DFT results

crystal; symmetry; system; method; remark; density of states within about 0.4 eV of the Fermi level [states/eV per atom]
V5Se4; #87; Au on the vanadium site (Au_V) (12-fold site), 1 in 15; BEEF-vdW; -; 0.852
In12La3Ca; #123; neutral La self-interstitial (La_i), 32-atom cell; SOGGA; doubtful: a label or description may not fit the structure that was computed; 0.521